Calculated properties

antimonic oxide (F-43m, no. 216) by r2SCAN -> unit cell volume (56 atoms) 916.2 Å³
Cd3MnSe4 (R3m, no. 160) by HSE06 (remark: not the ground state) -> unit cell volume (hexagonal axes) 678.8 Å³, number of atoms in the cell 24
MgCrF4 (Cmmm, no. 65) by MACE-MPA-0 (machine-learned potential) -> volume of the unit cell 150.7 Å³, number of atoms in the cell 12
Li2SrSe2 (P-3m1) by SCAN+rVV10 -> unit cell volume 114.4 Å³, number of atoms in the cell 5